Calculated properties

| compound | symmetry | system | functional | remark | result |
|---|---|---|---|---|---|
| GaSe₂ | P1̄, no. 2 | holes | HSE06+SOC | - | absolute Seebeck coefficient S(T = 600 K) at doping level N = 1e+18 cm⁻³ 733 uV/K; absolute Seebeck coefficient S(T = 600 K) at doping level N = 1e+19 cm⁻³ 535 uV/K; absolute Seebeck coefficient S(T = 600 K) at doping level N = 1e+20 cm⁻³ 337 uV/K; absolute Seebeck coefficient S(T = 600 K) at doping level N = 1e+21 cm⁻³ 142 uV/K |
| chalcopyrite cadmium germanium arsenide | - | holes | r2SCAN+SOC | The undoped crystal's own electrons and holes change the coefficient by 10 μV/K or more up to 10¹⁹ per cm³ at 600 K and up to 10¹⁹ at 900 K, and the second set's often at heavier doping and lower temperature too. Those values, of which some even have their sign reversed, hang on the gap, and on giving electrons and holes the same relaxation time. r2SCAN usually makes a gap too narrow. HSE06 gives these bands a gap of 0.52 eV | absolute Seebeck coefficient S(T = 600 K) at doping level N = 1e+18 cm⁻³ 17 uV/K; absolute Seebeck coefficient S(T = 600 K) at doping level N = 1e+19 cm⁻³ 280 uV/K; absolute Seebeck coefficient S(T = 600 K) at doping level N = 1e+20 cm⁻³ 165 uV/K; absolute Seebeck coefficient S(T = 600 K) at doping level N = 1e+21 cm⁻³ 75 uV/K |
| SrCeO3 | Pnma | holes | r2SCAN+SOC | - | absolute Seebeck coefficient S(T = 600 K) at doping level N = 1e+18 cm⁻³ 783 uV/K; absolute Seebeck coefficient S(T = 600 K) at doping level N = 1e+19 cm⁻³ 584 uV/K; absolute Seebeck coefficient S(T = 600 K) at doping level N = 1e+20 cm⁻³ 388 uV/K; absolute Seebeck coefficient S(T = 600 K) at doping level N = 1e+21 cm⁻³ 201 uV/K |
| Y₃Pd₂Si₃ | Cmcm, no. 63 | electrons | r2SCAN+SOC | The undoped crystal's own electrons and holes change the coefficient by 10 μV/K or more up to 10²¹ per cm³ at 300 K, up to 10²¹ at 600 K and up to 10²¹ at 900 K, and the second set's often at heavier doping and lower temperature too. Those values, of which some even have their sign reversed, hang on the overlap, and on giving electrons and holes the same relaxation time. HSE06 gives these bands no gap | absolute Seebeck coefficient S(T = 600 K) at doping level N = 1e+18 cm⁻³ 9 uV/K; absolute Seebeck coefficient S(T = 600 K) at doping level N = 1e+19 cm⁻³ 9 uV/K; absolute Seebeck coefficient S(T = 600 K) at doping level N = 1e+20 cm⁻³ 9 uV/K; absolute Seebeck coefficient S(T = 600 K) at doping level N = 1e+21 cm⁻³ 9 uV/K |
| cesium beryllium phosphate | Pnma, no. 62 | electrons | r2SCAN+SOC | - | absolute Seebeck coefficient S(T = 600 K) at doping level N = 1e+18 cm⁻³ -494 uV/K; absolute Seebeck coefficient S(T = 600 K) at doping level N = 1e+19 cm⁻³ -298 uV/K; absolute Seebeck coefficient S(T = 600 K) at doping level N = 1e+20 cm⁻³ -125 uV/K |
| Nb₅Ga₁₃ | Cmmm, no. 65 | holes | r2SCAN+SOC | The undoped crystal's own electrons and holes change the coefficient by 10 μV/K or more up to 10²¹ per cm³ at 300 K, up to 10²¹ at 600 K and up to 10²¹ at 900 K, and the second set's often at heavier doping and lower temperature too. Those values hang on the overlap, and on giving electrons and holes the same relaxation time. HSE06 gives these bands no gap | absolute Seebeck coefficient S(T = 600 K) at doping level N = 1e+18 cm⁻³ 22 uV/K; absolute Seebeck coefficient S(T = 600 K) at doping level N = 1e+19 cm⁻³ 22 uV/K; absolute Seebeck coefficient S(T = 600 K) at doping level N = 1e+20 cm⁻³ 22 uV/K; absolute Seebeck coefficient S(T = 600 K) at doping level N = 1e+21 cm⁻³ 21 uV/K |
| lutetium calcium oxyborate | Cm, no. 8 | holes | r2SCAN+SOC | The holes are so heavy that they may hop rather than move in bands, which the calculation assumes | absolute Seebeck coefficient S(T = 600 K) at doping level N = 1e+18 cm⁻³ 812 uV/K; absolute Seebeck coefficient S(T = 600 K) at doping level N = 1e+19 cm⁻³ 614 uV/K; absolute Seebeck coefficient S(T = 600 K) at doping level N = 1e+20 cm⁻³ 415 uV/K; absolute Seebeck coefficient S(T = 600 K) at doping level N = 1e+21 cm⁻³ 217 uV/K |
| La₃AgSiS₇ | P6₃, no. 173 | holes | HSE06+SOC | - | absolute Seebeck coefficient S(T = 600 K) at doping level N = 1e+18 cm⁻³ 698 uV/K; absolute Seebeck coefficient S(T = 600 K) at doping level N = 1e+19 cm⁻³ 500 uV/K; absolute Seebeck coefficient S(T = 600 K) at doping level N = 1e+20 cm⁻³ 305 uV/K; absolute Seebeck coefficient S(T = 600 K) at doping level N = 1e+21 cm⁻³ 123 uV/K |
| half-Heusler HoNiBi | - | holes | r2SCAN+SOC | The undoped crystal's own electrons and holes change the coefficient by 10 μV/K or more up to 10¹⁸ per cm³ at 300 K, up to 10¹⁹ at 600 K and up to 10²⁰ at 900 K, and the second set's often at heavier doping and lower temperature too. Those values, of which some even have their sign reversed, hang on the gap, and on giving electrons and holes the same relaxation time. In the DFT code and without spin-orbit coupling, HSE06 gives these bands a gap of 0.30 eV | absolute Seebeck coefficient S(T = 600 K) at doping level N = 1e+18 cm⁻³ 18 uV/K; absolute Seebeck coefficient S(T = 600 K) at doping level N = 1e+19 cm⁻³ 131 uV/K; absolute Seebeck coefficient S(T = 600 K) at doping level N = 1e+20 cm⁻³ 158 uV/K; absolute Seebeck coefficient S(T = 600 K) at doping level N = 1e+21 cm⁻³ 53 uV/K |
| disodium chromate | Cmcm, no. 63 | electrons | HSE06+SOC | - | absolute Seebeck coefficient S(T = 600 K) at doping level N = 1e+18 cm⁻³ -799 uV/K; absolute Seebeck coefficient S(T = 600 K) at doping level N = 1e+19 cm⁻³ -600 uV/K; absolute Seebeck coefficient S(T = 600 K) at doping level N = 1e+20 cm⁻³ -402 uV/K; absolute Seebeck coefficient S(T = 600 K) at doping level N = 1e+21 cm⁻³ -209 uV/K |
| rubidium disilicate | C2/c, no. 15 | electrons | r2SCAN+SOC | - | absolute Seebeck coefficient S(T = 600 K) at doping level N = 1e+18 cm⁻³ -493 uV/K; absolute Seebeck coefficient S(T = 600 K) at doping level N = 1e+19 cm⁻³ -298 uV/K; absolute Seebeck coefficient S(T = 600 K) at doping level N = 1e+20 cm⁻³ -124 uV/K |
| L12 Pt₃Pb | - | electrons | r2SCAN+SOC | The undoped crystal's own electrons and holes change the coefficient by 10 μV/K or more up to 10²¹ per cm³ at 300 K, up to 10²¹ at 600 K and up to 10²¹ at 900 K, and the second set's often at heavier doping and lower temperature too. Those values, of which some even have their sign reversed, hang on the overlap, and on giving electrons and holes the same relaxation time. HSE06 gives these bands no gap | absolute Seebeck coefficient S(T = 600 K) at doping level N = 1e+18 cm⁻³ 25 uV/K; absolute Seebeck coefficient S(T = 600 K) at doping level N = 1e+19 cm⁻³ 24 uV/K; absolute Seebeck coefficient S(T = 600 K) at doping level N = 1e+20 cm⁻³ 22 uV/K; absolute Seebeck coefficient S(T = 600 K) at doping level N = 1e+21 cm⁻³ -17 uV/K |
| Ca2In2O5 | Ima2 | holes | HSE06+SOC | - | absolute Seebeck coefficient S(T = 600 K) at doping level N = 1e+18 cm⁻³ 613 uV/K; absolute Seebeck coefficient S(T = 600 K) at doping level N = 1e+19 cm⁻³ 415 uV/K; absolute Seebeck coefficient S(T = 600 K) at doping level N = 1e+20 cm⁻³ 217 uV/K; absolute Seebeck coefficient S(T = 600 K) at doping level N = 1e+21 cm⁻³ 45 uV/K |
| bismuth oxytelluride | I4/mmm, no. 139 | electrons | r2SCAN+SOC | The undoped crystal's own electrons and holes change the coefficient by 10 μV/K or more up to 10¹⁹ per cm³ at 300 K, up to 10²⁰ at 600 K and up to 10²⁰ at 900 K, and the second set's often at heavier doping and lower temperature too. Those values, of which some even have their sign reversed, hang on the overlap, and on giving electrons and holes the same relaxation time. r2SCAN can close a real gap. HSE06 gives these bands a gap of 0.05 eV | absolute Seebeck coefficient S(T = 600 K) at doping level N = 1e+18 cm⁻³ -4 uV/K; absolute Seebeck coefficient S(T = 600 K) at doping level N = 1e+19 cm⁻³ -10 uV/K; absolute Seebeck coefficient S(T = 600 K) at doping level N = 1e+20 cm⁻³ -63 uV/K; absolute Seebeck coefficient S(T = 600 K) at doping level N = 1e+21 cm⁻³ -42 uV/K |
| Sc₂GeSe₄ | Fd3̄m, no. 227 | electrons | r2SCAN+SOC | The undoped crystal's own electrons and holes change the coefficient by 10 μV/K or more up to 10¹⁸ per cm³ at 600 K and up to 10¹⁹ at 900 K, and the second set's often at heavier doping and lower temperature too. Those values, of which some even have their sign reversed, hang on the gap, and on giving electrons and holes the same relaxation time. r2SCAN usually makes a gap too narrow. HSE06 gives these bands a gap of 1.19 eV | absolute Seebeck coefficient S(T = 600 K) at doping level N = 1e+18 cm⁻³ -684 uV/K; absolute Seebeck coefficient S(T = 600 K) at doping level N = 1e+19 cm⁻³ -518 uV/K; absolute Seebeck coefficient S(T = 600 K) at doping level N = 1e+20 cm⁻³ -324 uV/K; absolute Seebeck coefficient S(T = 600 K) at doping level N = 1e+21 cm⁻³ -145 uV/K |
| neodymium oxytelluride | I4/mmm, no. 139 | holes | hybrid DFT (HSE06) | - | absolute Seebeck coefficient S(T = 600 K) at doping level N = 1e+18 cm⁻³ 703 uV/K; absolute Seebeck coefficient S(T = 600 K) at doping level N = 1e+19 cm⁻³ 504 uV/K; absolute Seebeck coefficient S(T = 600 K) at doping level N = 1e+20 cm⁻³ 308 uV/K; absolute Seebeck coefficient S(T = 600 K) at doping level N = 1e+21 cm⁻³ 125 uV/K |
| Sn3SeS3 | P21/m | holes | r2SCAN+SOC | The undoped crystal's own electrons and holes change the coefficient by 10 μV/K or more up to 10¹⁹ per cm³ at 300 K, up to 10²⁰ at 600 K and up to 10²⁰ at 900 K, and the second set's often at heavier doping and lower temperature too. Those values, of which some even have their sign reversed, hang on the overlap, and on giving electrons and holes the same relaxation time. r2SCAN can close a real gap. HSE06 gives these bands a gap of 0.20 eV | absolute Seebeck coefficient S(T = 600 K) at doping level N = 1e+18 cm⁻³ 11 uV/K; absolute Seebeck coefficient S(T = 600 K) at doping level N = 1e+19 cm⁻³ 27 uV/K; absolute Seebeck coefficient S(T = 600 K) at doping level N = 1e+20 cm⁻³ 81 uV/K; absolute Seebeck coefficient S(T = 600 K) at doping level N = 1e+21 cm⁻³ 22 uV/K |
| zinc oxalate | P2₁/c, no. 14 | holes | HSE06+SOC | - | absolute Seebeck coefficient S(T = 600 K) at doping level N = 1e+18 cm⁻³ 762 uV/K; absolute Seebeck coefficient S(T = 600 K) at doping level N = 1e+19 cm⁻³ 564 uV/K; absolute Seebeck coefficient S(T = 600 K) at doping level N = 1e+20 cm⁻³ 366 uV/K; absolute Seebeck coefficient S(T = 600 K) at doping level N = 1e+21 cm⁻³ 171 uV/K |
| CaCuP | P6₃/mmc, no. 194 | holes | HSE06+SOC | - | absolute Seebeck coefficient S(T = 600 K) at doping level N = 1e+18 cm⁻³ 261 uV/K; absolute Seebeck coefficient S(T = 600 K) at doping level N = 1e+19 cm⁻³ 274 uV/K; absolute Seebeck coefficient S(T = 600 K) at doping level N = 1e+20 cm⁻³ 116 uV/K |
| BaTiO3 | C2221 | electrons | HSE06+SOC | - | absolute Seebeck coefficient S(T = 600 K) at doping level N = 1e+18 cm⁻³ -558 uV/K; absolute Seebeck coefficient S(T = 600 K) at doping level N = 1e+19 cm⁻³ -361 uV/K; absolute Seebeck coefficient S(T = 600 K) at doping level N = 1e+20 cm⁻³ -177 uV/K; absolute Seebeck coefficient S(T = 600 K) at doping level N = 1e+21 cm⁻³ -92 uV/K |
| Cd₂SnSiAs₄ | I4̄2m, no. 121 | electrons | r2SCAN+SOC | The undoped crystal's own electrons and holes change the coefficient by 10 μV/K or more up to 10¹⁹ per cm³ at 300 K, up to 10¹⁹ at 600 K and up to 10²⁰ at 900 K, and the second set's often at heavier doping and lower temperature too. Those values hang on the gap, and on giving electrons and holes the same relaxation time. r2SCAN usually makes a gap too narrow | absolute Seebeck coefficient S(T = 600 K) at doping level N = 1e+18 cm⁻³ -48 uV/K; absolute Seebeck coefficient S(T = 600 K) at doping level N = 1e+19 cm⁻³ -74 uV/K; absolute Seebeck coefficient S(T = 600 K) at doping level N = 1e+20 cm⁻³ -99 uV/K |
| half-Heusler DyNiBi | - | electrons | r2SCAN+SOC | The undoped crystal's own electrons and holes change the coefficient by 10 μV/K or more up to 10¹⁸ per cm³ at 300 K, up to 10¹⁹ at 600 K and up to 10²⁰ at 900 K, and the second set's often at heavier doping and lower temperature too. Those values hang on the gap, and on giving electrons and holes the same relaxation time. In the DFT code and without spin-orbit coupling, HSE06 gives these bands a gap of 0.31 eV | absolute Seebeck coefficient S(T = 600 K) at doping level N = 1e+18 cm⁻³ -15 uV/K; absolute Seebeck coefficient S(T = 600 K) at doping level N = 1e+19 cm⁻³ -174 uV/K; absolute Seebeck coefficient S(T = 600 K) at doping level N = 1e+20 cm⁻³ -281 uV/K; absolute Seebeck coefficient S(T = 600 K) at doping level N = 1e+21 cm⁻³ -108 uV/K |
| Zr₃Al₄C₆ | R3̄m, no. 166 | holes | r2SCAN+SOC | The undoped crystal's own electrons and holes change the coefficient by 10 μV/K or more up to 10²¹ per cm³ at 300 K, up to 10²¹ at 600 K and up to 10²¹ at 900 K, and the second set's often at heavier doping and lower temperature too. Those values hang on the overlap, and on giving electrons and holes the same relaxation time. r2SCAN can close a real gap. HSE06 gives these bands no gap | absolute Seebeck coefficient S(T = 600 K) at doping level N = 1e+20 cm⁻³ 4 uV/K; absolute Seebeck coefficient S(T = 600 K) at doping level N = 1e+21 cm⁻³ 7 uV/K |
| NaI·2H2O | P-1 | holes | HSE06+SOC | - | absolute Seebeck coefficient S(T = 600 K) at doping level N = 1e+18 cm⁻³ 775 uV/K; absolute Seebeck coefficient S(T = 600 K) at doping level N = 1e+19 cm⁻³ 576 uV/K; absolute Seebeck coefficient S(T = 600 K) at doping level N = 1e+20 cm⁻³ 378 uV/K; absolute Seebeck coefficient S(T = 600 K) at doping level N = 1e+21 cm⁻³ 175 uV/K |